Computed values

At the r2SCAN+D4 level, Ge2SeCl2 [R3m] shows a cell volume per atom of 26.5 Å³/atom.